Simulation summary

According to LDA, VMnAs2Br2 (space group Pm, monoclinic) (remark: another spin order may be lower) has a magnetic moment per formula unit of 1.81 μB.

According to HSE06+D3, Ga3CuAs2Se2 (space group P-4m2, tetragonal) has a magnetic moment per formula unit of 0.00 μB.

At the HSE06 level, MnFeCo4Ga2 (space group P4/mmm) (remark: another spin order may be lower) shows a magnetic moment per formula unit of 11.59 μB.

At the r²SCAN level, UNiAs2 (uranium nickel arsenide) (space group P4/nmm, tetragonal) shows a magnetic moment per formula unit of 0.00 μB.